With r2SCAN meta-GGA, we obtain for YGa2Sn (space group P4/mmm) an intensity reflection coefficient at 450 nm of 70 %, an intensity reflection coefficient at 550 nm of 72 %, an intensity reflection coefficient at 633 nm of 70 % and an intensity reflection coefficient at 650 nm of 70 %. With r2SCAN+rVV10, we obtain for 3R-MoSe$_{2}$ (space group R3m) (-1.2% (0001) biaxial strain) a strain energy of 4.272 meV/atom and an average in-plane stress (tensile positive) of -2.770 GPa. Calculations on SrZrP$_{2}$O$_{8}$ (space group P$\bar{1}$) (temp. 300 K) with r2SCAN meta-GGA yield a wavenumber below which vibrational modes carry 50% of the heat current of 54 cm^-1 and a wavenumber below which vibrational modes carry 90% of the heat current of 282 cm^-1. With r2SCAN+U, we obtain for CsMoF$_{5}$ (cesium molybdenum fluoride) (space group C2/c) an average Bader volume per Cs atom of 35.1 Å³, an average Bader volume per Mo atom of 10.7 Å³ and an average Bader volume per F atom of 16.6 Å³. With r2SCAN+rVV10, we obtain for rhombohedral BaSiF$_{6}$ (10$\bar{1}$0)/monoclinic BiVO$_{4}$ (010) a W$_{sep}$ of 0.509 J m-2, a shortest interatomic distance across the interface of 2.58 angstrom and an interfacial dipole energy of -0.231 eV. Calculations on Ti$_{4}$NiGe$_{3}$ (titanium nickel germanide) (space group I4/mcm) with r2SCAN meta-GGA yield a Ge 4p electron count per atom (filled states) of 3.2 and a Ge 4p-band center vs. E$_{F}$ (occupied states) of -3.56 eV. Calculations on Ca(PF6)2 (space group P-4m2) with r2SCAN meta-GGA yield a r²SCAN energy gap without spin-orbit interaction of 8.84 eV. Calculations on TlAgI$_{2}$ (thallium silver iodide) (space group I4/mcm) with DD-r2SCANH with spin-orbit coupling yield a bandgap difference (lowest direct − fundamental, DD-r2SCANH) of 0.00 eV. Calculations on La$_{4}$ScTe$_{5}$ (lanthanum scandium telluride) (space group I4/mmm) with r2SCAN+rVV10 yield a maximum ρλ over the transport axes of 25.4 ×10⁻¹⁶ Ω m². With r2SCAN+D3(BJ), we obtain for C$_{22}$H$_{24}$O$_{4}$ (space group P$\bar{1}$) (remark: doubtful) an effective mass of electrons of 3.38 m₀. Calculations on DyWB4 (space group Pbam) (at 300 K) with r2SCAN meta-GGA yield a lattice thermal conductivity of 38 W/(m·K), an isotopically pure lattice thermal conductivity of 41 W/(m·K), a lattice thermal conductivity at a grain size of 100 nm of 13 W/(m·K), a lattice thermal diffusivity α$_{L}$ of 15 mm²/s, a heat capacity at constant volume (C$_{v}$) of 2.58 MJ/(m³ K) and an anharmonic phonon line width in % of frequency (heat-capacity-weighted average) of 0.34. With r2SCAN+rVV10, we obtain for C$_{4}$H$_{11}$BBrF$_{4}$N (space group P2$_{1}$/m) a N 2p electron count per atom (filled states) of 2.7, an occupied N 2p band centre relative to the VBM of -5.85 eV, a Br 4p electron count per atom (filled states) of 5.0, an occupied Br 4p band centre relative to the VBM of -1.11 eV, a F 2p electron count per atom (filled states) of 5.6 and an occupied F 2p band centre relative to the VBM of -3.45 eV. Calculations on TlP$_{5}$ (thallium phosphide) (space group Pmc2$_{1}$) with r2SCAN meta-GGA yield a position of the strongest Raman peak of 414 cm^-1, an area percentage of the strongest Raman peak of 25, a Raman efficiency of the strongest peak of 4500 ×10⁻⁹ per cm per sr, a sum of the scattering efficiencies of all Raman lines of 18000 ×10⁻⁹ per cm per sr and an average electronic dielectric constant of 10.15. Calculations on LaYO$_{4}$ (lanthanum yttrium oxide) (space group P1) (+4.5% biaxial strain parallel to (010), zero out-of-plane strain) with DFT (PBEsol) yield a strain energy of 38.33 meV/atom and an average in-plane stress (tensile positive) of 8.743 GPa. Calculations on Ga19Pb2N9P12 (space group P1) (close pair) with HSE06 hybrid DFT yield a calculated gap between the highest occupied and lowest unoccupied levels of 0.058 eV. Calculations on C$_{18}$H$_{16}$O$_{3}$ (space group P2$_{1}$) with r2SCAN+rVV10 yield an average volume per atom of 8.9 A^3/atom. Calculations on the (1-10) surface of BaCa(O2)2 (space group P-1) (ending in O over BaCaO2, from the bulk band edges) with HSE06 hybrid DFT yield a surface ionization potential (IP) of 4.69 eV. Calculations on MnSmTeO$_{6}$ (space group Cc) with r2SCAN+U shifted to the HSE06 gap (remark: 4f levels left out) yield a threshold energy for direct absorption of 1 per micrometer of 3.03 eV, a calculated absorption onset energy minus bandgap of 0.14 eV, a threshold energy for direct absorption of 10 per micrometer of 3.18 eV, a linear absorption coefficient (direct transitions, 589 nm) of 0.00 per μm and a limiting efficiency of a 0.5-micrometre-thick solar cell based on the direct absorption spectrum of 2.6 %. Calculations on AlGa$_{2}$BSb$_{4}$ (space group I$\bar{4}$2m) with PBEsol+D3(BJ) yield a calculated energy band gap of 0.45 eV. Calculations on K2PbPuCl8 (space group Pmmm) with r2SCAN+rVV10 yield a calculated minimum direct band gap of 0.54 eV and a bandgap calculated with spin–orbit coupling (SOC) of 0.60 eV. With r2SCAN meta-GGA, we obtain for Y$_{2}$CoPt intermetallic (space group Amm2) a Fermi-level density of states of 0.79 per eV per atom. Calculations on the V$_{P}$ defect in In$_{3}$AsP$_{2}$ (space group Cc) (crystallographic site 4a located at 0.38, 0.42, 0.13) with r2SCAN+rVV10 with HSE06 band edges (remark: further charges may be stable) yield a zero-phonon line (ZPL) for hole capture at q = -1 of 0.68 eV, a Franck–Condon relaxation energy on hole trapping by the -1 charge state of 0.25 eV, an average phonon energy for hole capture in charge state -1 of 13 meV, a lower-bound Huang-Rhys factor for capture of a hole by the defect with charge -1 of 19.2, a classical barrier for nonradiative hole capture in charge state -1 of 0.19 eV and a luminescence peak if a centre of charge -1 captures a hole radiatively of 0.43 eV. Calculations on V$_{4}$N (vanadium nitride) (space group Pm$\bar{3}$m) (+0.5% (110) biaxial strain) with DFT (PBEsol) yield a density of states within about 0.2 eV of the Fermi energy of 1.224 states/eV per atom, a strain energy of -0.018 meV/atom and an average in-plane stress (tensile positive) of -0.213 GPa. Calculations on NiSn$_{4}$ intermetallic (space group I4/mmm) (+1.2% (001) biaxial strain) with HSE06 hybrid DFT yield an average volume per atom of 24.1 A^3/atom. With r2SCAN+U+rVV10 and HSE06, we obtain for FeSb$_{2}$F$_{8}$ (space group P$\bar{1}$) a highest polar LO phonon frequency of 602 cm^-1. Calculations on La2MnGaO6 (space group P21/c) with HSE06 hybrid DFT yield a calculated minimum direct band gap of 2.96 eV. Calculations on NbMnGe (niobium manganese germanide) (space group P$\bar{6}$2m) with r2SCAN meta-GGA yield a Nb 4d electron count per atom (filled states) of 4.5, a Nb 4d-band center vs. E$_{F}$ (occupied states) of -2.37 eV, a Mn 3d electron count per atom (filled states) of 5.7, a Mn 3d-band center vs. E$_{F}$ (occupied states) of -2.67 eV, a Ge 4s electron count per atom (filled states) of 1.3 and a Ge 4s-band center vs. E$_{F}$ (occupied states) of -9.79 eV. With r2SCAN meta-GGA, we obtain for NbTiSiGe3 (space group C2) an average volume per atom of 15.6 A^3/atom. Calculations on p-type carriers in Cs$_{2}$LiNbS$_{4}$ (cesium lithium niobium sulfide) (space group P$\bar{1}$) with HSE06+SOC yield a maximum S²σ/τ at room temperature of 15 ×10¹⁰ W/(m K² s), a maximum S²σ/τ at 600 K of 25 ×10¹⁰ W/(m K² s) and a maximum S²σ/τ at 900 K of 27 ×10¹⁰ W/(m K² s). Calculations on GaCu$_{2}$SbS$_{4}$ (space group Pmn2$_{1}$) with r2SCAN meta-GGA yield a r²SCAN energy gap without spin-orbit interaction of 0.79 eV. Calculations on hexagonal InN (0001)A/hexagonal Zr$_{2}$N$_{2}$S (0001) with r2SCAN+rVV10 yield a W$_{sep}$ of 1.64 J m-2 and a shortest interatomic distance across the interface of 2.17 angstrom. Calculations on InNaSeTe (space group R3m) with SG4 yield an effective mass of electrons of 0.12 m₀.